At the DFT (r2SCAN) level, Sc2MgSi2 [P4/mbm] shows a resistivity times mean free path along worst axis of 38.8 ×10⁻¹⁶ Ω m².